tetragonal Be₂CuGaS₄ in I-42m by r²SCAN -> cell volume V (16 atoms) 262.8 Å³
monoclinic Hf₂NiGeSi in C2/m by SevenNet-l3i5 (machine-learned potential) -> cell volume V 322.6 Å³, number of atoms in the cell 20, volume per atom 16.13 Å³